First-principles data

crystal & symmetry & theory & harmonic heat capacity at 298 K by a learned potential [J/(mol K)] \\
\hline
Y$_{2}$TaO$_{5}$ & #12 & PET-MAD, harmonic, at constant volume, on a structure that the potential relaxed and DFT didn't & 158.4 \\
Y$_{2}$Cu$_{2}$MgS$_{5}$ & #12 & PET-MAD, harmonic, at constant volume, on a structure that the potential relaxed and DFT didn't & 230 \\
RuAl2Si & P63/mmc & PET-MAD, harmonic, at constant volume, on a structure that the potential relaxed and DFT didn't & 86.8 \\
Sr3SnOS4 & I-43m & PET-MAD, harmonic, at constant volume, on a structure that the potential relaxed and DFT didn't & 202.5 \\
NiCu$_{4}$P$_{2}$ & #63 & PET-MAD, harmonic, at constant volume, on a structure that the potential relaxed and DFT didn't & 161.7 \\
Na$_{6}$Cu$_{3}$Ti$_{2}$GeO$_{12}$ & #12 & a learned potential, harmonic, at constant volume, without any electrons' part, on a structure that the potential relaxed and DFT didn't & 473 \\
GaNbWO6 & P21 & PET-MAD, harmonic, at constant volume, on a structure that the potential relaxed and DFT didn't & 167.4 \\
AgHgZnInSeS$_{3}$ & #1 & a learned potential, harmonic, at constant volume, without any electrons' part, on a structure that the potential relaxed and DFT didn't & 184.8 \\
NiSi$_{2}$O$_{5}$ & #13 & PET-OMat, harmonic, at constant volume, on a structure that the potential relaxed and DFT didn't & 130.4 \\
Be$_{31}$FeO$_{32}$ & #42 & a learned potential, harmonic, at constant volume, without any electrons' part, on a structure that the potential relaxed and DFT didn't & 819 \\
TiRh2Pt5BeSi & I4mm & a learned potential, harmonic, at constant volume, without any electrons' part, on a structure that the potential relaxed and DFT didn't & 226 \\
Ca$_{2}$TiNbO$_{6}$ & #14 & a learned potential, harmonic, at constant volume, without any electrons' part, on a structure that the potential relaxed and DFT didn't & 195 \\
Nb$_{5}$Si$_{2}$ & #127 & PET-MAD, harmonic, at constant volume, on a structure that the potential relaxed and DFT didn't & 157.5 \\
RuPoBr6 & P-31c & PET-MAD, harmonic, at constant volume, on a structure that the potential relaxed and DFT didn't & 193.6 \\
BaMg$_{2}$In$_{2}$N$_{4}$ & #83 & PET-MAD, harmonic, at constant volume, on a structure that the potential relaxed and DFT didn't & 181.8 \\
NiBBi & P-1 & PET-MAD, harmonic, at constant volume, on a structure that the potential relaxed and DFT didn't & 62.1 \\